Computed values

We ran r2SCAN+rVV10 on a (10-14)-oriented RbHoSe2 surface (space group #166) (outermost layer Se, subsurface RbHo, from the bulk band edges) (remark: 4f levels left out) and found that its surface electron affinity (EA) is 2.51 eV.
When La5Pd5Au2 (space group C2/m) is calculated with DFT-r2SCAN, the Fermi-level density of states g(EF) in the presence of SOC is 0.63 per eV per atom.
When ScRh4ZnIn2 (space group #123) is calculated with DFT-r2SCAN, the heat of formation is -0.73 eV per atom.
When NaCaVCl6 (space group #163) is calculated with r2SCAN+U+rVV10 shifted to the HSE06 gap, the refractive index at 589 nm (E ⊥ c) is 1.80 and the refractive index for 589 nm light polarised parallel to the c-axis is 1.78.
We ran HISS on ordered TlAuSe1.5S0.5 (space group #38) (-1.2% uniaxial deformation along [010]) and found that its cell volume per atom is 27.1 Å3/atom.
We ran DFT-PBEsol on Pb2CuO4 (space group I4/mmm) and found that its heat of formation is -0.77 eV per atom.
We ran DFT-r2SCAN on LaPdGa3Ge (space group #107) and found that its avg. Im ε_inter for λ from 800 to 2500 nm is 39.
We ran r2SCAN+rVV10 on Al2CO5 (space group #3) and found that its heat of formation is -2.56 eV per atom.
We ran DFT (LDA) on a (100)-oriented CaAg2GaS4 surface (space group #121) (16.9 Å thick) (remark: doubtful: it includes the strain energy of another functional's geometry) and found that its surface energy per unit area is 0.56 J m⁻².
When Sr2Pt3Zn4Ga (space group #115) is calculated with DFT-r2SCAN, the average Sr Bader charge is 1.42 e, the average Pt Bader charge is -1.25 e, the average Zn Bader charge is 0.23 e and the average Ga Bader charge is -0.01 e.
We ran r2SCAN+rVV10 on CaLa2CBi (space group P4/mmm) and found that its bulk modulus B0 is 62 GPa.
We ran DFT-r2SCAN on Ca4GaSnN2 (space group #38) and found that its Fermi-level density of states g(EF) in the presence of SOC is 0.20 per eV per atom.
When Sr2OI2 (space group #72) is calculated with DFT-HSE06, the theoretical E_gap is 4.34 eV.
We ran DFT-HSE06 on Y3Ga5O12 (space group Ia-3d) and found that its theoretical E_gap is 5.35 eV. In the lab, it shows a band gap of 6.6 eV (garnet, 298 K).
We ran DFT-r2SCAN on ThNiAl4Si2 (space group #123) and found that its intraband plasma frequency is 4.57 eV, its Fermi velocity vF (rms) is 5.49 ×10⁵ m/s, its ρ0λ product is 13.6 ×10⁻¹⁶ Ω m², its ωp,min is 4.04 eV, its maximum plasma frequency is 5.49 eV and its ρ0λ along the best axis is 9.47 ×10⁻¹⁶ Ω m².
When a lithium vacancy defect in Li4WO5 (space group #2) (Wyckoff position 1f (0.5, 0, 0.5), growth conditions most favorable for the defect) is calculated with r2SCAN with HSE06 band edges, the defect formation energy at the valence band maximum (q = +1) is 1.47 eV, the defect formation energy at the valence band maximum (q = 0) is 1.90 eV and the defect formation energy at the valence band maximum (q = -1) is 3.23 eV.